DFT results

Crystal & Space group & Method & Result \\
\hline
CaAuAs & P-6m2 & PET-MAD-S 1.6 (machine-learned potential) & cell volume (3 atoms) 68.32 Å³ \\
Na3Y3PtO8 & R-3m & r²SCAN & cell volume (hexagonal axes, Z = 3) 628.6 Å³; volume per atom 13.97 Å³ \\
Zr2Ti2C3 & C2/m & r²SCAN & cell volume (Z = 2) 187.6 Å³ \\
orthorhombic YIn$_3$N$_4$ (yttrium indium nitride) & Cmmm, orthorhombic & LDA & cell volume (Z = 2) 205.5 Å³ \\
YGaAl2O6 & R32 & GGA-PBEsol & cell volume (hexagonal axes) 290.8 Å³; number of formula units Z 3 \\
NiTaWO6 & P42nm & r²SCAN & cell volume 198.0 Å³; number of atoms in the cell 18 \\
hexagonal GdCo$_3$Ga$_2$ intermetallic & P6/mmm, hexagonal & r²SCAN & cell volume 269.1 Å³; number of atoms in the cell 18 \\
orthorhombic ZrGe$_2$SiO$_8$ & Cmm2, orthorhombic & PET-MAD-S 1.6 (machine-learned potential) & cell volume (24 atoms) 234.9 Å³ \\